{"compound": "lithium carbide", "space_group": "#71", "system": "T = 300 K", "method": "r²SCAN", "isochoric heat capacity per unit volume [MJ/(m³ K)]": 2.65}
{"compound": "YScGe2O7", "space_group": "#5", "system": "T = 300 K", "method": "r²SCAN", "isochoric heat capacity per unit volume [MJ/(m³ K)]": 2.33}
{"compound": "Rb2LiVO4", "space_group": "#36", "system": "T = 300 K", "method": "r²SCAN", "isochoric heat capacity per unit volume [MJ/(m³ K)]": 1.93}